r²SCAN+U predicts that BaMo2O12P3 (R-3c) has an optical dielectric constant (real part, 633 nm) of 2.9 and an imaginary dielectric function ε_2(633 nm) of 0.01.
r²SCAN gives Ge2IrYb2 (C2/m) an optical dielectric constant (real part, 633 nm) of 1.3 and an imaginary dielectric function ε_2(633 nm) of 16.
r²SCAN predicts that Y5MgAg4 (P4/mmm) has an optical dielectric constant (real part, 633 nm) of -3.7 and an imaginary dielectric function ε_2(633 nm) of 9.5.
r²SCAN predicts that ScZr6In (P4/mmm) has an optical dielectric constant (real part, 633 nm) of -7.1 and an imaginary dielectric function ε_2(633 nm) of 22.
r²SCAN predicts that Heusler Ag2InTm has an optical dielectric constant (real part, 633 nm) of -0.83 and an imaginary dielectric function ε_2(633 nm) of 24.
r²SCAN gives CaCu3Mg2 (P6_3/mmc) an optical dielectric constant (real part, 633 nm) of -16 and an imaginary dielectric function ε_2(633 nm) of 8.7.
r²SCAN gives BGa3Hf5 (P6_3/mcm) an optical dielectric constant (real part, 633 nm) of 1.0 and an imaginary dielectric function ε_2(633 nm) of 22.
r²SCAN predicts that B2Ca3GaNi6 (R-3m) has an optical dielectric constant (real part, 633 nm) of -4.7 and an imaginary dielectric function ε_2(633 nm) of 12.